Calculated properties

[MACE-MPA-0 (machine-learned potential)] monoclinic MgLa2TiO6 in #12: cell volume V = 248.8 Å³, number of formula units Z = 2
[DFT (r2SCAN)] monoclinic Cs3NaO8 in #12: cell volume V = 484.1 Å³, number of formula units Z = 2
[hybrid DFT (HSE06)] LiNi3O4 in C2/m: cell volume V = 280.3 Å³, number of formula units Z = 4
[DFT (PBEsol)] monoclinic Sc4AlInN6 in #12: cell volume V = 263.5 Å³, number of atoms in the cell = 24
[rev-vdW-DF2] Ti2Pt2GePb in R3m: cell volume V (hexagonal axes, Z = 3) = 353.8 Å³
[DFT (r2SCAN)] rhombohedral RuCuZn2 in #166: cell volume V (hexagonal axes) = 157.3 Å³, number of atoms in the cell = 12
[DFT (PBE)] monoclinic TlGa2AlP4 in #6: cell volume V = 180.1 Å³, number of atoms in the cell = 8
[PET-OMat-S (machine-learned potential)] tetragonal LaCo2Ge2 in #139: cell volume V = 173.0 Å³, number of formula units Z = 2, volume per atom = 17.30 Å³
[HSE06+D3] rhombohedral NiMo13S26 in #146: cell volume V (hexagonal axes) = 1987 Å³, number of formula units Z = 3, volume per atom = 16.56 Å³
[DFT (r2SCAN)] orthorhombic Ba5In4Te4S7 in #44: cell volume V (Z = 2) = 1294 Å³, volume per atom = 32.35 Å³
[DFT (r2SCAN)] wurtzite zinc sulphide: cell volume V (4 atoms) = 78.28 Å³, volume per atom = 19.57 Å³
[rMS-RPBEl] cubic MgIrPtZn in #216: cell volume V (16 atoms) = 229.3 Å³
[r²SCAN+rVV10] LiSn2As2 in R-3m: cell volume V (hexagonal axes) = 349.1 Å³, number of atoms in the cell = 15
[PET-OMat-S (machine-learned potential)] hexagonal BaPtZn in #194: cell volume V = 161.5 Å³, number of atoms in the cell = 6, volume per atom = 26.92 Å³
[r²SCAN+rVV10] RbCuTe4 in P212121: cell volume V (Z = 4) = 789.4 Å³
[DFT (r2SCAN)] tetragonal ScZrSi in #129: cell volume V = 123.0 Å³, number of formula units Z = 2